Simulation summary

Calculations on intermetallic Sr$_{2}$Pt$_{2}$Zn$_{15}$ in R-3m with DFT-r2SCAN yield a real part of the dielectric function at 633 nm of -13 and an ε$_{2}$ at 633 nm of 17.
Calculations on T′-Eu$_{2}$CuO$_{4}$ with r2SCAN+U yield a calculated min. direct gap of 0.58 eV.
Measurements on MgH2 (P42/mnm) find a density of 1.4 g/cm³ and a cohesive energy of 658.3 kJ/mol (298 K). With r2SCAN+rVV10, we obtain for gamma-MgH$_{2}$ a ρ of 1.48 g/cm3, an energy relative to competing phases of -273 meV atom⁻¹ and a cohesive energy per atom of 2.44 eV atom⁻¹.
Calculations on ordered HgSe$_{0.5}$Te$_{0.5}$ in R3m with DFT-r2SCAN yield a wavenumber of the lowest-lying optical phonon at the Brillouin zone centre (negative if imaginary) of 16.33 cm-1.